{"compound": "Cs2BaHg2F4", "space_group": "C2/m", "method": "the Bethe-Salpeter equation (on r2SCAN's bands)", "energy of the first bright exciton relative to the lowest singlet exciton [meV]": 0.000, "energy spacing from the lowest singlet exciton (S1) to the first nondark one [meV]": 0.000}
{"compound": "Cd3SCl4", "space_group": "R3m", "method": "the Bethe-Salpeter equation (on r2SCAN's bands)", "energy of the first bright exciton relative to the lowest singlet exciton [meV]": 0.000}